First-principles data

According to HSEsol, HgRbSb (space group No. 187) has a total magnetic moment of 0.00 μB/formula unit.

According to GGA-PBEsol, VPbO3 (space group No. 11) (remark: other calculations of this phase find no net moment) has a total magnetic moment of 1.0 μB/formula unit.

At the r²SCAN+U level, Ni8O9 (space group P-31m) (remark: the magnetic order is undecided) shows a total magnetic moment of 10.00 μB/formula unit.

At the HSE06 hybrid DFT level, LuGdO3 (space group No. 62) (remark: other calculations of this phase find no net moment) shows a total magnetic moment of 7.0 μB/formula unit.

At the r2SCAN meta-GGA level, Mo3ZnMgN5 (space group No. 156) shows a total magnetic moment of 0.00 μB/formula unit.

According to r²SCAN+rVV10, LiAcMo6Se6S2 (space group P1) has a total magnetic moment of 0.00 μB/formula unit.

According to r2SCAN meta-GGA, IrSc2Ba3O9 (space group No. 164) (remark: the magnetic order is undecided) has a total magnetic moment of 0.00 μB/formula unit.

According to GGA-PBEsol, Co5Fe4 (space group No. 139) has a total magnetic moment of 17.59 μB/formula unit.

At the GGA-PBEsol level, Zn2Pt2Sm (space group No. 123) (remark: another spin order may be lower) shows a total magnetic moment of 5.78 μB/formula unit.

According to r²SCAN+rVV10, Tl2NbBr6 (space group P21/c) has a total magnetic moment of 1.00 μB/formula unit.

At the GGA-PBE level, SnPt2Lu (space group No. 194) shows a total magnetic moment of 0.00 μB/formula unit.

At the r2SCAN meta-GGA level, Ti10Sc8N21 (space group No. 8) shows a total magnetic moment of 0.00 μB/formula unit.

At the r²SCAN+rVV10 level, CoSb2Te5 (space group No. 164) shows a total magnetic moment of 0.00 μB/formula unit.

According to PBE+U, PbAu2Eu2 (space group No. 127) (remark: another spin order may be lower) has a total magnetic moment of 14.40 μB/formula unit.

At the r2SCAN meta-GGA level, Hg3GeO4 (space group No. 1) shows a total magnetic moment of 0.00 μB/formula unit.

According to GGA-PBE, MoCl3·H2O (space group P-1) has a total magnetic moment of 0.00 μB/formula unit.

At the r2SCAN meta-GGA level, rocksalt magnesium sulfide (space group No. 225) shows a total magnetic moment of 0.00 μB/formula unit.

According to GGA-PBEsol, Pt2ZrCo2 (space group No. 139) (remark: another spin order may be lower) has a total magnetic moment of 3.14 μB/formula unit.

At the r²SCANh level, IrAl8In6TlO24 (space group No. 164) shows a total magnetic moment of 0.00 μB/formula unit.

At the r2SCAN meta-GGA level, ScNdTe3 (space group No. 161) (remark: 4f moments left out) shows a total magnetic moment of 0.00 μB/formula unit.

At the r²SCAN+U+rVV10 level, CuMn2O6 (space group P-31m) shows a total magnetic moment of 0.00 μB/formula unit.

At the r2SCAN meta-GGA level, SnV4O12 (space group R-3) shows a total magnetic moment of 0.00 μB/formula unit.

At the r2SCAN meta-GGA level, Cu2KS3 (space group No. 14) shows a total magnetic moment of 0.00 μB/formula unit.

According to DFT-LDA, AlCoLa2O6 (space group No. 123) has a total magnetic moment of 0.00 μB/formula unit.

According to BEEF-vdW, NiIr2O6 (space group No. 136) has a total magnetic moment of 1.48 μB/formula unit.

At the r²SCANh level, Tl2CaTe2 (space group R-3m) shows a total magnetic moment of 0.00 μB/formula unit.

At the r2SCAN meta-GGA level, Sn7Co2Ca3 (space group No. 65) shows a total magnetic moment of 0.00 μB/formula unit.

According to PBE+D3(BJ), VMoS2Se2 (space group No. 156) (remark: another spin order may be lower) has a total magnetic moment of 0.79 μB/formula unit.

According to r2SCAN meta-GGA, Al2Mo2V5 (space group No. 2) has a total magnetic moment of 0.00 μB/formula unit.

At the r2SCAN meta-GGA level, AuNp(PO4)2 (space group P-1) shows a total magnetic moment of 2.00 μB/formula unit.

At the GGA-PBEsol level, Al3Fe2Mn (space group No. 65) shows a total magnetic moment of 0.00 μB/formula unit.

According to HSE06 hybrid DFT, Ga2Sr2O5 (space group No. 61) has a total magnetic moment of 0.00 μB/formula unit.